| Compound | Symmetry | Case | Functional | Remark | Result |
|---|---|---|---|---|---|
| MgAl2SnP4 | I-4 | - | DFT (r2SCAN) | - | net magnetic moment μ 0.0 Bohr magnetons per atom |
| RbInS2 | R-3m | - | DFT (PBEsol) | - | electron band mass 0.20 m_0 |
| RbUS4 | C2/c | - | r2SCAN+rVV10 | - | E(VB) − E(VB−1) in the spin channel of the valence-band maximum 0.00 eV |
| film of I4/mmm In(001) on Fm-3m NdSe(100) | - | - | r2SCAN+rVV10 | - | interface separation energy 1.15 J/m2; shortest nearest-neighbor distance across the interface 3.30 Å; ΔΦ (film relative to the substrate) 1.62 eV |
| wurtzite AlN | P63mc | vacancy of Al next to interstitial H | hybrid DFT (HSE06) | v_Al can rearrange into a lower defect | binding energy Eb ((V_Al–H_i)^+ formed from V_Al^0 + H_i^+, positive if bound) 2.55 eV; binding energy Eb ((V_Al–H_i)^0 formed from V_Al^- + H_i^+, positive if bound) 3.53 eV; binding energy Eb ((V_Al–H_i)^- formed from V_Al^2- + H_i^+, positive if bound) 4.05 eV; binding energy Eb ((V_Al–H_i)^2- formed from V_Al^3- + H_i^+, positive if bound) 4.60 eV |
| SrNi4As2 | R-3m | - | DFT (r2SCAN) | - | hyperbolic spectral bandwidth Δ(ħω) 0.13 eV; average imaginary part of the interband relative permittivity (800–2500 nm) 29 |
| Cu2PdGa | P4/mmm | - | DFT (r2SCAN) | - | density of states at the Fermi level 0.42 per eV per atom |
| Sr4InS5 | I4 | - | r2SCAN+rVV10 | - | average atomic basin volume of strontium from Bader analysis 18.6 Å3; average atomic basin volume of indium from Bader analysis 22.3 Å3; average atomic basin volume of sulfur from Bader analysis 33.5 Å3 |
| Zr4TiN5 | I4/m | - | DFT (r2SCAN) | - | stiffness matrix element C16 34.5 GPa |
| Hf2Fe5AlB2 | P4/mbm | - | DFT (r2SCAN) | - | saturation magnetization 0.48 T; degree of spin polarisation at the Fermi energy -65 % |
| Pd2Au3Sn2 | C2/m | - | DFT (r2SCAN) | - | mean atomic volume 18 Å³/atom |
| La2Mn2Fe15 | R-3m | - | r2SCAN + spin-orbit coupling | - | MAE per unit volume 0.069 MJ/m³; MAE 0.0071 meV per magnetic atom; spin contribution to the magnetization 1.89 T |
| NiCu2 | Cmmm | same cell size and shape as NiAu2 | SCAN+rVV10 | - | mean density of states in a window of roughly ±0.2 eV centred on EF 1.126 states/eV per atom |
| R-3 Mo3Te4(10-11) on I4/mmm In(001) | - | - | r2SCAN+rVV10 | - | interface separation energy 0.85 J/m2; shortest nearest-neighbor distance across the interface 2.99 Å; ΔΦ (film relative to the substrate) 0.99 eV |
| K2Zn3O4 | C2/c | - | DFT (r2SCAN) | - | mean atomic volume 14 Å³/atom |
| Cs3Pu2Cl9 | R-3c | - | r2SCAN+U | - | saturation magnetization 0.25 T |